Calculations on Cl6NbTl (C2/c) with r2SCAN+rVV10 shifted to the HSE06 gap yield a refractive index at 589 nm for light polarized along b of 2.32, an index of refraction at 589 nm for light polarized 23° from the c-axis of 2.36 and a refractive index at 589 nm in a direction 12° from the a axis of 2.41.
Calculations on Tb2Te4O11 (C2/c) with r2SCAN shifted to the HSE06 gap yield an index of refraction at 589 nm for light polarized 46° from the c-axis of 2.00, a refractive index at 589 nm for light polarized along b of 2.14 and a refractive index at 589 nm in a direction 30° from the a axis of 2.26.
With r2SCAN+rVV10 shifted to the HSE06 gap, we obtain for HPaSeTe (R3m) a n_⊥c (λ = 589 nm) of 4.59 and a refractive index for 589 nm light polarised parallel to the c-axis of 4.06.
Calculations on BiO8P2Tl3 (P-3m1) with r2SCAN shifted to the HSE06 gap + SOC yield a n_⊥c (λ = 589 nm) of 2.12 and a refractive index for 589 nm light polarised parallel to the c-axis of 2.10.